First-principles data

With r2SCAN+rVV10, we obtain for SbAsP₂ in Cm an energy cost of exfoliation per unit area (ΔE_exf) of 28.2 meV Å⁻², an energy cost per atom of exfoliating a layer of 117 meV atom⁻¹ and a vacuum potential jump across the isolated layer of 0.41 eV.
With r2SCAN+rVV10, we obtain for Te₃SeO₈ in P1̄ an energy cost of exfoliation per unit area (ΔE_exf) of 27.3 meV Å⁻², an energy cost per atom of exfoliating a layer of 36 meV atom⁻¹ and a single-layer ionisation potential of 6.37 eV.
Calculations on MnGeSe3 in P21/m with r2SCAN+rVV10 yield an energy cost of exfoliation per unit area (ΔE_exf) of 20.2 meV Å⁻², an energy cost per atom of exfoliating a layer of 48 meV atom⁻¹, an E_exf (lower-energy stacking) of 21.7 meV Å⁻², a monolayer DOS at EF of 0.39 per eV per atom and a work function of the layer of 5.41 eV.
Calculations on CaSr₂N in Immm with r2SCAN+rVV10 yield an energy cost of exfoliation per unit area (ΔE_exf) of 49.8 meV Å⁻², an energy cost per atom of exfoliating a layer of 242 meV atom⁻¹, a monolayer DOS at EF of 0.47 per eV per atom, a work function of the layer of 2.76 eV and a monolayer total magnetic moment of 0.03 μB per formula unit.
Calculations on MnH₂C₆O₄S in C2/c with r2SCAN+rVV10 yield an energy cost of exfoliation per unit area (ΔE_exf) of 10.8 meV Å⁻², an energy cost per atom of exfoliating a layer of 10 meV atom⁻¹, a single-layer ionisation potential of 4.34 eV and a χ (monolayer) of 2.02 eV.
Calculations on HoTe₃ in Cmcm with r2SCAN+rVV10 (remark: 4f levels left out) yield an energy cost of exfoliation per unit area (ΔE_exf) of 23.7 meV Å⁻², an energy cost per atom of exfoliating a layer of 55 meV atom⁻¹, a monolayer DOS at EF of 0.19 per eV per atom, a work function of the layer of 4.94 eV and an overall nucleus-to-nucleus thickness of the 2D sheet of 9.03 angstrom.
Calculations on ZnCaAsCl in R3̄m with r2SCAN+rVV10 yield an energy cost of exfoliation per unit area (ΔE_exf) of 13.0 meV Å⁻², an energy cost per atom of exfoliating a layer of 24 meV atom⁻¹, a single-layer ionisation potential of 5.06 eV, a χ (monolayer) of 3.69 eV and an overall nucleus-to-nucleus thickness of the 2D sheet of 9.77 angstrom.
With r2SCAN+rVV10, we obtain for TaAgBr₆ in C2/m an energy cost of exfoliation per unit area (ΔE_exf) of 14.7 meV Å⁻², an energy cost per atom of exfoliating a layer of 77 meV atom⁻¹, a single-layer ionisation potential of 6.41 eV and a χ (monolayer) of 5.23 eV.
Calculations on CuPdBa₂ in R3m with r2SCAN+rVV10 yield an energy cost of exfoliation per unit area (ΔE_exf) of 35.6 meV Å⁻², an energy cost per atom of exfoliating a layer of 155 meV atom⁻¹, a monolayer DOS at EF of 0.70 per eV per atom, a work function of the layer of 2.67 eV and a monolayer total magnetic moment of 0.73 μB per formula unit.
With r2SCAN+rVV10, we obtain for Tl2IF5 in P-1 an energy cost of exfoliation per unit area (ΔE_exf) of 26.0 meV Å⁻², an energy cost per atom of exfoliating a layer of 85 meV atom⁻¹ and a single-layer ionisation potential of 6.06 eV.
Calculations on SiSe in Imma with r2SCAN+rVV10 yield an energy cost of exfoliation per unit area (ΔE_exf) of 11.7 meV Å⁻², an energy cost per atom of exfoliating a layer of 40 meV atom⁻¹, an E_exf (lower-energy stacking) of 16.7 meV Å⁻², a single-layer ionisation potential of 4.72 eV and a χ (monolayer) of 4.38 eV.
Calculations on VBr3 in P-1 with r2SCAN+U+rVV10 yield an energy cost of exfoliation per unit area (ΔE_exf) of 13.1 meV Å⁻², an energy cost per atom of exfoliating a layer of 58 meV atom⁻¹, a single-layer ionisation potential of 6.74 eV, a χ (monolayer) of 5.56 eV and a monolayer total magnetic moment of 2 μB per formula unit.
Calculations on UNaCl₆ in C2/m with r2SCAN+rVV10 yield an energy cost of exfoliation per unit area (ΔE_exf) of 10.9 meV Å⁻², an energy cost per atom of exfoliating a layer of 57 meV atom⁻¹ and a single-layer ionisation potential of 7.30 eV.
With r2SCAN+rVV10, we obtain for As₂O₃ in P2₁/c an energy cost of exfoliation per unit area (ΔE_exf) of 18.9 meV Å⁻², an energy cost per atom of exfoliating a layer of 45 meV atom⁻¹, a single-layer ionisation potential of 6.32 eV and a χ (monolayer) of 1.57 eV.
With r2SCAN+rVV10, we obtain for VSbS3 in R-3 an energy cost of exfoliation per unit area (ΔE_exf) of 22.6 meV Å⁻² and an exfoliation energy without dispersion correction of 6.6 meV Å⁻².
Calculations on IrMnTe₄ in P2/m with r2SCAN+rVV10 yield an energy cost of exfoliation per unit area (ΔE_exf) of 30.5 meV Å⁻², an energy cost per atom of exfoliating a layer of 139 meV atom⁻¹, an exfoliation energy of the unrelaxed monolayer of 39.7 meV Å⁻², a monolayer DOS at EF of 0.46 per eV per atom and a work function of the layer of 5.02 eV.